## CaAg3Sb2 (space group Immm)
r²SCAN results
EFG tensor eigenvalue V_zz for Ca: 0.76 ×10²¹ V/m²
EFG asymmetry parameter η at the Ca site: 0.54
unsigned quadrupole coupling constant (QCC) of Ca: 0.754 MHz
highest NQR transition frequency for Ca: 0.157 MHz

## tetragonal Be2SiTe4 (space group I-42m), temperature: 300
r²SCAN+rVV10 results
lattice thermal conductivity along [001] at 300 K obtained by solving the BTE with r2SCAN force constants: 1.04 W m⁻¹ K⁻¹

## Ti6BSe2 (space group P-62m)
r²SCAN results
Im ε_inter at ħω = 3 eV: 15
Im ε_inter at ħω = 5 eV: 8.2

## orthorhombic TlCuUS3 (thallium copper uranium sulfide) (space group Cmcm)
r²SCAN results
ΔH_f: -1.19 eV/atom

## tetragonal CdTiAl2 intermetallic (space group P4/mmm)
GGA-PBEsol results
cell volume per atom: 16.5 Å³ per atom

## ZnFe4GaO8 (space group R3m)
r²SCAN+U results
largest atom-resolved magnetic moment: 3.96 μB
μ_0M_s: 0.00 T
energy by which FM order is favored over the best competing order: -9 meV per magnetic atom

## orthorhombic UZr3Tc4 intermetallic (space group Pmmm)
r²SCAN results
incompressibility: 181 GPa

## rhombohedral LaPt2Si (lanthanum platinum silicide) (space group R-3m)
r²SCAN results
theoretical density: 11.38 g/cm3
nearest-neighbor distance averaged over all atoms: 2.670 angstrom
lattice parameter a: 4.196 angstrom
c: 16.00 angstrom
average nearest-neighbor distance at the 6-coordinate Si site: 2.511 angstrom

## orthorhombic BaF2 (space group Pnma), Sr on Ba's site, in the growth that favours it most
r²SCAN with HSE06 band edges results
remark: further charges may be stable
E_form (E_F at midgap): 0.18 eV

## orthorhombic Ag2SnTeS2(100) surface (space group Cmc21), top layer Ag, then S, from the bulk band edges
HSE06 results
surface ionisation energy: 5.70 eV

## a-Co70Hf16B14
r²SCAN results
remark: a learned potential made the glass; this method failed its lab check
phonon contribution to the thermal conductivity at 300 K: 0.62 W m⁻¹ K⁻¹

## Y-for-Ni substitution at the NiSi0.5Ge0.5(10-1)/Si0.5Ge0.5(111) interface, sheet concentration of 1.88×10¹⁴ atoms/cm²
r²SCAN results
remark: another sort of site lies lower; a lone dopant may differ; an idealized interface; this method failed its lab check
barrier height for electrons (Φ_B,n): 0.25 eV
hole Schottky barrier height: 0.35 eV

## monoclinic Cs2TcBr2Cl4 (space group C2/m)
r²SCAN+rVV10 results
mean Tc spin magnetic moment including the spin polarization it induces: 3 μB

## orthorhombic VRu3 intermetallic (space group Imm2)
r²SCAN results
cell volume per atom: 13.5 Å³ per atom

## WC(10-10) [P-6m2] with a TaN(10-10) [P-6m2] overlayer
r²SCAN+rVV10 results
shortest nearest-neighbour distance across the interface: 2.25 angstrom
contact potential V_c: 0.0649 eV

## diamond-cubic Ge (space group Fd-3m), Ga on Ge's site next to a vacancy of Ge
HSE06 results
E_bind (energy released on pairing) for (Ga_Ge-V_Ge) (q = 0) formed from Ga_Ge (q = -1) + V_Ge (q = 0) + h⁺: 0.71 eV
E_bind (energy released on pairing) for (Ga_Ge-V_Ge) (q = -1) formed from Ga_Ge (q = -1) + V_Ge (q = 0): 0.57 eV
E_bind (energy released on pairing) for (Ga_Ge-V_Ge) (q = -2) formed from Ga_Ge (q = -1) + V_Ge (q = -1): 0.37 eV
E_bind (energy released on pairing) for (Ga_Ge-V_Ge) (q = -3) formed from Ga_Ge (q = -1) + V_Ge (q = -2): 0.12 eV

## orthorhombic LaCuAs2 (lanthanum copper arsenide) (space group Fmm2)
r²SCAN results
intraband plasma frequency: 3.55 eV
rms electron group velocity at E_F: 7.92 ×10⁵ m/s
ρ·λ: 34.2 ×10⁻¹⁶ Ω m²
minimum unscreened plasma frequency: 0.80 eV
largest principal plasma frequency: 5.61 eV
ρ_0λ along the best axis: 15.2 ×10⁻¹⁶ Ω m²

## trigonal K2TcF6 (potassium technetium fluoride) (space group P-3m1)
r²SCAN results
separation of the two highest valence bands in the VBM spin channel: 0.01 eV

## rhombohedral Y3In3HfSe8 (yttrium indium hafnium selenide) (space group R-3m)
r²SCAN+rVV10 results
remark: without LO-TO splitting
ω_max(Γ): 210 cm⁻¹

## orthorhombic CaPbTi2O6 (calcium lead titanium oxide) (space group Amm2)
r²SCAN results
remark: without LO-TO splitting
ω_max(Γ): 818 cm⁻¹

## cubic perovskite BaMoO3
PBEsol+DMFT results
long-time d-shell moment in the paramagnet (maximum over sites): 0.582 μB
largest instantaneous d-electron local moment: 1.801 μB
quasi-particle mass in units of the bare band mass: 1.597

## Pd4PtBi (space group C2/m)
r²SCAN results
L* value: 84
CIE 1976 a* coordinate: -1
yellowness (b*): 4
CIELAB chroma: 4

## orthorhombic AgAl7 intermetallic (space group Fmmm)
r²SCAN results
density of electronic states at ε_F: 0.36 per eV per atom

## monoclinic CsYP2Se5S2 (space group C2)
r²SCAN+rVV10 results
energy above the convex hull: 38 meV atom⁻¹
cohesive energy per atom: 3.80 eV/atom
theoretical density: 3.77 g/cm3